{"compound": "HfSeI2", "space_group": "C2/m", "method": "PBE", "mass per unit volume [g/cm^3]": 5.01, "decomposition energy ΔEd (compound minus competing phases) [meV per atom]": 13, "E_coh [eV per atom]": 3.97}
{"compound": "MnCrO4", "space_group": "Cmmm", "method": "r2SCAN", "mass per unit volume [g/cm^3]": 5.08, "decomposition energy ΔEd (compound minus competing phases) [meV per atom]": 21, "E_coh [eV per atom]": 5.09, "density of states at the Fermi energy [per eV per atom]": 0.14}
{"compound": "tetragonal Al2ScSi", "space_group": "I4/mmm", "method": "r2SCAN", "mass per unit volume [g/cm^3]": 3.17, "decomposition energy ΔEd (compound minus competing phases) [meV per atom]": 72, "E_coh [eV per atom]": 4.37, "density of states at the Fermi energy [per eV per atom]": 0.27}
{"compound": "monoclinic AgAl2NaS4", "space_group": "Pc", "method": "r2SCAN", "mass per unit volume [g/cm^3]": 2.93, "E_coh [eV per atom]": 4.02}
{"compound": "Li2CaHfO4", "space_group": "P2/c", "method": "r2SCAN", "mass per unit volume [g/cm^3]": 5.41, "decomposition energy ΔEd (compound minus competing phases) [meV per atom]": 16, "E_coh [eV per atom]": 5.91}
{"compound": "hexagonal Li4PdPt", "space_group": "P6/mmm", "method": "optB86b-vdW", "mass per unit volume [g/cm^3]": 6.71, "decomposition energy ΔEd (compound minus competing phases) [meV per atom]": -3, "density of states at the Fermi energy [per eV per atom]": 0.26}
{"compound": "tetragonal Ba2Br2O2Zn", "space_group": "I4/mmm", "method": "r2SCAN", "mass per unit volume [g/cm^3]": 5.68, "decomposition energy ΔEd (compound minus competing phases) [meV per atom]": 61, "E_coh [eV per atom]": 4.34}
{"compound": "tetragonal AgAlTi2", "space_group": "I4/mmm", "method": "PBEsol", "mass per unit volume [g/cm^3]": 5.974, "mean distance to the closest neighbouring atom [Å]": 2.781, "lattice parameter along the a axis [Å]": 3.934, "lattice parameter c [Å]": 8.284, "mean bond length between the Ag site and its 12 nearest neighbours [Å]": 2.831}
{"compound": "cubic HPbPd3", "space_group": "Pm-3m", "method": "r²SCAN+rVV10", "mass per unit volume [g/cm^3]": 12.70, "decomposition energy ΔEd (compound minus competing phases) [meV per atom]": 13, "E_coh [eV per atom]": 4.01, "density of states at the Fermi energy [per eV per atom]": 0.60}
{"compound": "hexagonal CoGdIr4", "space_group": "P63/mmc", "method": "r2SCAN", "mass per unit volume [g/cm^3]": 16.24, "decomposition energy ΔEd (compound minus competing phases) [meV per atom]": 101, "E_coh [eV per atom]": 6.52, "density of states at the Fermi energy [per eV per atom]": 0.97}
{"compound": "ZrIr3B", "space_group": "Pm-3m", "method": "r2SCAN", "mass per unit volume [g/cm^3]": 15.78, "E_coh [eV per atom]": 7.27, "density of states at the Fermi energy [per eV per atom]": 0.07}
{"compound": "cubic Cl6Cs2FeTl", "space_group": "Fm-3m", "method": "r²SCAN+rVV10", "mass per unit volume [g/cm^3]": 4.01, "E_coh [eV per atom]": 3.38}